First-principles data

formula; symmetry; method; resistivity times mean free path along worst axis [×10⁻¹⁶ Ω m²]
BaRh2Zn5; #71; DFT (r2SCAN); 25.9
Pt2AuB; #160; DFT (r2SCAN); 18.0
Ag5TeS6; C2/m; DFT (r2SCAN); 22.9
SrLa2Sn2; P4/mbm; DFT (r2SCAN); 140